At the DFT-PBEsol level, TiOsIrIn [F-43m] shows a volume of the unit cell of 246.3 Å³ and a number of atoms in the cell of 16.

According to DFT-HSE06, LiKSO4 [I-4, tetragonal] has a volume of the unit cell of 222.0 Å³ and a number of formula units Z of 2.

At the DFT-r2SCAN level, Cu5AuS4 (copper gold sulfide) [P-4, tetragonal] shows a volume of the unit cell of 161.2 Å³ and a number of formula units Z of 1.

At the DFT-PBE level, intermetallic Y2Hf4Mo9Re3 [P-3m1, trigonal] shows a volume of the unit cell (Z = 1) of 332.1 Å³ and a volume per atom of 18.45 Å³.

According to optB88-vdW, Ti3GeO8 [C222, orthorhombic] has a volume of the unit cell of 277.2 Å³, a number of formula units Z of 2 and a volume per atom of 11.55 Å³.

According to DFT-r2SCAN, Pt7CrN16 [R-3] has a volume of the unit cell (hexagonal axes, 72 atoms) of 672.5 Å³.

According to PET-OMat-S (machine-learned potential), rock-salt CaTe [Fm-3m] has a volume of the unit cell (Z = 4) of 262.1 Å³.

According to DFT-r2SCAN, intermetallic PtAg2Cu5 [Cm, monoclinic] has a volume of the unit cell (Z = 2) of 217.1 Å³.

At the DFT (LDA) level, ordered Ga0.8Al0.2P0.8As0.2 [I-4m2, tetragonal] shows a volume of the unit cell (20 atoms) of 405.0 Å³.

According to vdW-DF-C09, Pb2Se3 (lead selenide) [R-3c, rhombohedral] has a volume of the unit cell (hexagonal axes) of 935.5 Å³ and a number of atoms in the cell of 30.

At the DFT-PBEsol level, RbHg4Bi3 [P4/mmm] shows a volume of the unit cell of 256.0 Å³, a number of formula units Z of 1 and a volume per atom of 32.00 Å³.

According to r2SCAN+rVV10, SbSe2 [Cmc21] has a volume of the unit cell (48 atoms) of 1281 Å³ and a volume per atom of 26.69 Å³.

According to CHGNet 0.3.0+D3(BJ) (machine-learned potential), hexagonal lanthanum sesquioxide has a volume of the unit cell of 81.53 Å³ and a number of formula units Z of 1.

At the DFT-r2SCAN level, K5CuAs2 (potassium copper arsenide) [R-3m, rhombohedral] shows a volume of the unit cell (hexagonal axes) of 739.3 Å³ and a number of formula units Z of 3.

At the DFT-r2SCAN level, ordered Hg0.5Zn0.5S [P3m1, trigonal] shows a volume of the unit cell of 90.48 Å³ and a number of atoms in the cell of 4.

At the r2SCAN+D3(BJ) level, LiAgGeO3 [P212121, orthorhombic] shows a volume of the unit cell (Z = 4) of 291.4 Å³ and a volume per atom of 12.14 Å³.

According to DFT-r2SCAN, BaPtSb (barium platinum antimonide) [P213, cubic] has a volume of the unit cell of 360.4 Å³ and a number of atoms in the cell of 12.

According to MACE-MPA-0 (machine-learned potential), Ti3GeN4O2 [P1] has a volume of the unit cell (10 atoms) of 162.5 Å³.

According to DFT-r2SCAN, intermetallic BaRh [Cmcm, orthorhombic] has a volume of the unit cell (8 atoms) of 243.4 Å³.

At the EAM (force field) level, TaTiW2 [P4/mmm] shows a volume of the unit cell of 66.88 Å³ and a number of formula units Z of 1.

According to DFT-r2SCAN, Zn2SnGeN4 [Pmn21] has a volume of the unit cell (16 atoms) of 198.0 Å³.

According to MACE-MPA-0 (machine-learned potential), ReMoPSb3 [Cm, monoclinic] has a volume of the unit cell (12 atoms) of 232.2 Å³ and a volume per atom of 19.35 Å³.

According to DFT-r2SCAN, BeB2Se4 [I-4] has a volume of the unit cell (14 atoms) of 238.8 Å³.

At the DFT-PBEsol level, HfNbN2 (hafnium niobium nitride) [P-6m2, hexagonal] shows a volume of the unit cell of 43.40 Å³ and a number of formula units Z of 1.